Computed values

* C12H18CuN4O4 [P2_1, no. 4]: r2SCAN+rVV10 net moment per formula unit 0.00 μB
* CuAl2GeO6 [P-3m1, no. 164]: PBEsol+SOC (remark: another spin order may be lower) magnetic moment per formula unit 1.11 μB
* A15 Cr3Ir: vdW-DF2 (remark: in its own antiferromagnetic order) net moment 0.00 μB per formula unit
* Ca2Pt9B5 [Cm, no. 8]: r²SCAN net moment 0.00 μB per formula unit
* CsAgF2 [P4/mmm, no. 123]: r²SCAN net moment 0.00 μB/formula unit
* Sr2MgTeO6 [I4/m]: r²SCAN magnetic moment 0.00 μB per formula unit
* Cs2BrCl5 [P2_1/c, no. 14]: HSE06 total spin moment per formula unit 0.00 μB
* BaCa2Cl6 [P-31m]: r²SCAN net magnetic moment 0.00 μB/formula unit
* HoRuB2 [Pnma, no. 62]: PBE (remark: 4f moments left out) total magnetic moment 0.00 μB per formula unit
* La5O2NS4 [P21/m]: HSE06+D3 total magnetic moment 0.00 μB per formula unit
* Cr4CN3 [Cmmm, no. 65]: PBE (remark: another spin order may be lower) net magnetic moment 6.56 μB/formula unit
* CaB2O4 [P21]: r²SCAN total spin moment 0.00 μB per formula unit
* Ti2FeB6 [R-3m]: vdW-DF-cx (remark: another spin order may be lower) magnetic moment 2.71 μB per formula unit
* Y11OsF36 [P1, no. 1]: r²SCAN magnetic moment 0.00 μB/formula unit
* TmMg3TlPb3 [R-3m, no. 166]: r²SCAN (remark: 4f moments left out) total magnetic moment 0.00 μB/formula unit
* TbScS2 [R-3m, no. 166]: r²SCAN (remark: 4f moments left out) net magnetic moment 0.00 μB per formula unit